rhombohedral La8AsSe3S4 in R-3m, rhombohedral by r2SCAN+rVV10 => unscreened plasma energy of the conduction electrons 3.43 eV, unscreened plasma energy (minimum over polarisation directions) 2.98 eV, lowest-energy plasmon 2.04 eV, optical transparency window width ΔE above the plasmon 0.00 eV, negative of the ratio of the real to the imaginary part of the permittivity at 633 nm 0.47, solar-weighted absorptance of an optically thick sample 46 %
monoclinic PuBeF5 in C2/c, monoclinic by r2SCAN meta-GGA => magnetic moment on the plutonium atom 4.39 μB
trigonal HgAs2 in P-3m1, trigonal by r2SCAN + SOC (remark: The undoped crystal's own electrons and holes change the coefficient by 10 μV/K or more up to 10¹⁸ per cm³ at 300 K, up to 10¹⁹ at 600 K and up to 10²⁰ at 900 K, and the second set's often at heavier doping and lower temperature too. Those values, of which some even have their sign reversed, hang on the gap, and on giving electrons and holes the same relaxation time. r2SCAN usually makes a gap too narrow. HSE06 gives these bands a gap of 0.26 eV) => conductivity-to-relaxation-time ratio (undoped, a direction, 300 K) 0.092 ×10¹⁸ per Ω m s, conductivity-to-relaxation-time ratio (undoped, a direction, 600 K) 1.4 ×10¹⁸ per Ω m s, conductivity-to-relaxation-time ratio (undoped, a direction, 900 K) 4.4 ×10¹⁸ per Ω m s, relaxation-time-normalized electrical conductivity of the undoped crystal parallel to the c axis at room temperature 0.20 ×10¹⁸ per Ω m s, relaxation-time-normalized electrical conductivity of the undoped crystal parallel to the c axis at 600 K 2.9 ×10¹⁸ per Ω m s, relaxation-time-normalized electrical conductivity of the undoped crystal parallel to the c axis at 900 K 8.9 ×10¹⁸ per Ω m s
bcc bismuth, gap: HSE06 by an index that was given by hand (remark: with an index that was given by hand) => mask-induced best-focus difference between two pitches 7.7 nm, film thickness required to reach an optical density of 3 at 193 nm 51 nm, dense L/S contrast of the mask 93.7 %, 193 nm refractive index (RI) of the film 1.60, film k at 193 nm 2.12
tetragonal IrMoHf2 in P4/mmm, tetragonal by r2SCAN meta-GGA => unscreened plasma energy of the conduction electrons 5.23 eV, unscreened plasma energy (minimum over polarisation directions) 4.78 eV, lowest-energy plasmon 13.90 eV, solar-weighted absorptance of an optically thick sample 41 %, T_vis of a 10 nm film 23 %, spectral extent of optical hyperbolicity 0.00 eV
orthorhombic PbBaP2O7 in Pnma, orthorhombic by r2SCAN meta-GGA => average atomic basin volume of barium from Bader analysis 24.0 Å³, average atomic basin volume of lead from Bader analysis 21.5 Å³, average atomic basin volume of phosphorus from Bader analysis 2.9 Å³, average atomic basin volume of oxygen from Bader analysis 16.5 Å³
rhombohedral PtKO3 in R-3, rhombohedral by r2SCAN meta-GGA => relative change in magnetic moment per unit volumetric strain, (dM/M)/(dV/V) 0.03, inverse volume compressibility 75.5 GPa
tetragonal Ga2TaHf2 in P4/mbm, tetragonal by r2SCAN meta-GGA => Hf 5d partial density of states at the Fermi level per eV per Hf atom 0.71, Ta 5d partial density of states at the Fermi level per eV per Ta atom 1.32, Ga 4s partial density of states at the Fermi level per eV per Ga atom 0.005, Ga 4p partial density of states at the Fermi level per eV per Ga atom 0.13
tetragonal AlGa4La5 in P4/mmm, tetragonal, (110) surface, film thickness 10.5 Å by HSE06 hybrid DFT => theoretical bandgap 0.00 eV
cubic cesium perchlorate by r2SCAN meta-GGA (remark: without LO-TO splitting) => highest-frequency Γ mode without LO–TO splitting 1101 cm-1
Ni3Co2Te8 in C2/m by HSE06 hybrid DFT => theoretical bandgap 0.00 eV
chalcopyrite zinc silicon arsenide by GGA-PBEsol => volume per atom 21.3 Å3/atom
tetragonal AlInLi2Te4 in I-4, tetragonal by HSE06 hybrid DFT => theoretical bandgap 2.58 eV
Pd2O2F3 in C2/c by r2SCAN meta-GGA => magnetic moment 0.00 Bohr magnetons per atom
rhombohedral Al5In2P3As4 in R3m, rhombohedral by MACE-MPA-0+D3(BJ) (machine-learned potential) => volume per atom 23.1 Å3/atom
Fe7Pt in Im-3m by r2SCAN meta-GGA => electric field gradient V_zz at Pt 0.00 ×10²¹ V/m²
orthorhombic terbium cobaltite in Pnma, orthorhombic by r2SCAN+U => static dielectric constant 15.7
tetragonal InZn2AgTe4 in I-42m, tetragonal, vacancy on the Ag sublattice (V_Ag), at the chemical potential limit most favorable to the defect by r2SCAN+rVV10 with HSE06 band edges => defect formation energy of the 0 charge state for E_F at the valence band edge 0.75 eV, defect formation energy of the -1 charge state for E_F at the valence band edge 0.80 eV
Ba2CaTeO6 in Fm-3m by r2SCAN meta-GGA => energy above the hull (EAH) 0.0 meV atom⁻¹, cohesive energy E_c 5.18 eV/atom, crystallographic density D_x 6.01 g/cm^3, ΔE_f with SOC -2.623 eV/atom [observed: density = 6.04 g/cm³ (perovskite-type, X-ray density)]
Zr4TaRu5 in P4/mmm by r2SCAN meta-GGA => G 82.3 GPa, elastic modulus (E) 218 GPa, Poisson's ratio 0.32, crystallographic density D_x 10.3 g/cm^3, inverse volume compressibility 205 GPa, universal anisotropy index A^U 0.15
tetragonal ZnPt2Sc in I-4m2, tetragonal, neutral Pt-on-Sc antisite (Pt_Sc), pure-element reservoirs, 36-atom supercell by PET-MAD-S 1.6 (machine-learned potential) => defect formation enthalpy ΔH_f 2.64 eV
monoclinic HgCuBaF6 in C2, monoclinic by HSE06 hybrid DFT => theoretical bandgap 4.77 eV
orthorhombic platinum(IV) sulfide in Pnma, orthorhombic by r2SCAN meta-GGA => electron density-of-states effective mass 1.9 mₑ, N_c at room temperature 6.5e+19 cm⁻³, spacing of the two lowest CBs 0.25 eV, hole effective mass 1.2 mₑ, density of states effective mass of holes 3.5 mₑ, effective valence band density of states (300 K) 1.7e+20 cm⁻³
CoCrO4H2 in P-3m1 by HSE06 hybrid DFT => magnitude of the largest Cr magnetic moment within atomic spheres 2.43 μB